First-principles data

Ba₂Ag₅CmS₆ in C2/m by r²SCAN shifted to the HSE06 gap => calculated optical absorption onset relative to E_g 0.24 eV, lowest photon energy with direct absorption coefficient α_dir ≥ 10 μm⁻¹ 3.17 eV, direct absorption coefficient at 589 nm 0.00 per μm, theoretical maximum power conversion efficiency of a 0.5 μm thick solar cell from direct absorption 10.7 %
Ca₂FePdH₆ in Fm3̄m, temperature: 600, doping: 21 by scattering in proportion to the density of states in r²SCAN with spin-orbit coupling => Seebeck coefficient at 600 K and an electron concentration of 10²¹ cm⁻³ with a scattering rate proportional to the density of states -86 μV K⁻¹, thermopower at 600 K for hole doping of 10²¹ cm⁻³ in the DOS scattering model 176 μV K⁻¹